DFT-r2SCAN predicts that a-Zr0.9Hf0.1O2 (remark: a learned potential made the glass) has an ε(0) of 25.274.

DFT-r2SCAN gives a-Si0.76Al0.24O1.88 (remark: a learned potential made the glass) an ε(0) of 4.269.

DFT-r2SCAN gives amorphous Al50Si50 oxynitride with 44% N (remark: a learned potential made the glass) an ε(0) of 8.65.

DFT-r2SCAN predicts that amorphous Al35Y23B21Si21 oxide (remark: a learned potential made the glass) has an ε(0) of 8.539.